Simulation summary

Calculations on TiIrCu2 (P4/nmm) with DFT (LDA) yield a unit cell volume of 102.4 Å³, a number of formula units Z of 2 and a volume per atom of 12.80 Å³.

With DFT-PBE, we obtain for HfNbCN (R3m) a unit cell volume (hexagonal axes) of 139.0 Å³ and a number of formula units Z of 3.

With DFT-PBEsol, we obtain for Ti$_2$SnN$_3$Br (P4/mmm) a unit cell volume of 90.57 Å³, a number of atoms in the cell of 7 and a volume per atom of 12.94 Å³.

With DFT-PBEsol, we obtain for YNiGa$_2$ (Cmcm) a unit cell volume of 266.9 Å³ and a number of formula units Z of 4.